DFT results

Q: What does HSE06 give for rhombohedral InAl(BO₃)₂ (space group R3̄, no. 148)?
A: The theoretical VBM–CBM gap is 6.00 eV.

Task: estimate the HSE06 with spin–orbit coupling result for holes in the valence band of orthorhombic BaGa₂O₄ (barium gallate) (space group Ama2, no. 40).
Answer: thermopower at 900 K for a doping level of 1e+18 cm⁻³ 839 μV/K, thermopower at 900 K for a doping level of 1e+19 cm⁻³ 641 μV/K, thermopower at 900 K for a doping level of 1e+20 cm⁻³ 443 μV/K and thermopower at 900 K for a doping level of 1e+21 cm⁻³ 247 μV/K

Task: estimate the r2SCAN result for monoclinic MgMn₂S₄ (space group P2/m, no. 10).
Answer: stiffness coefficient c44 40.9 GPa, stiffness coefficient c55 23.4 GPa, stiffness coefficient c66 42.1 GPa, stiffness coefficient c15 1.1 GPa, stiffness coefficient c25 1.9 GPa and stiffness coefficient c35 7.0 GPa

Q: What does r2SCAN+rVV10 give for Ta2NbTe6 (space group C2/m)?
A: The theoretical band gap in the presence of spin-orbit coupling is 0.00 eV.